r2SCAN+rVV10 run on BiAuW2O8 (C2/m, monoclinic) finished: splitting between the lowest and next conduction bands at the conduction band minimum = 0.24 eV, minimum energy spacing between the highest and second-highest valence bands near the band edge = 0.06 eV, mh* along the lightest direction = 1.21 m₀, mh* along the heaviest direction = 10.3 m₀, depth of the highest opposite-spin valence state below the valence band maximum = 0.00 eV, VB1–VB2 splitting at the VBM = 0.11 eV